Computed values

r2SCAN gives the (010) monoclinic SrLaMgTaO6 surface (Pc, monoclinic) (2 O termination above SrMgTaO) an ESS − EV (filled surface states) of 0.67 eV and an azimuthally averaged tensile surface stress of 0.8 N/m.
r2SCAN predicts that the (010) monoclinic La(SO4)Cl surface (P21/c, monoclinic) (La termination above O) has an ESS − EV (filled surface states) of 0.13 eV, an unoccupied surface-state depth (Ec − Ess) of 0.13 eV and an azimuthally averaged tensile surface stress of -0.9 N/m.
r2SCAN+rVV10 predicts that the (100) triclinic C11H18CdO10 surface (P-1, triclinic) (O termination above H (out of CH2O), O, CH (out of CH2O), HO (out of CH2O), CHO (out of CH2O) and H) has an ESS − EV (filled surface states) of 0.12 eV and an azimuthally averaged tensile surface stress of 0.3 N/m.
r2SCAN predicts that the (100) surface of kyanite (Al2SiO5) (P-1) (ending in O (out of AlO) over Al (out of AlO) and O) has an ESS − EV (filled surface states) of 0.60 eV, an unoccupied surface-state depth (Ec − Ess) of 0.74 eV and an azimuthally averaged tensile surface stress of -0.9 N/m.